compound & space group & method & result \\
\hline
Bi$_{2}$In$_{9}$Mg & #123 & DFT (r2SCAN) & cohesion energy 2.30 eV per atom; electronic density of states at the Fermi level N(E$_{F}$) 0.44 per eV per atom; band value of the electronic specific heat coefficient 12.5 mJ/(mol K²); density 7.53 g/cc; formation energy per atom including spin-orbit coupling 0.017 eV per atom \\
GaPt$_{8}$Ba$_{3}$ & #160 & DFT (r2SCAN) & convex hull distance ΔE$_{hull}$ 95 meV per atom; cohesion energy 5.25 eV per atom; electronic density of states at the Fermi level N(E$_{F}$) 0.31 per eV per atom; band value of the electronic specific heat coefficient 8.9 mJ/(mol K²); density 13.71 g/cc; formation energy per atom including spin-orbit coupling -0.668 eV per atom \\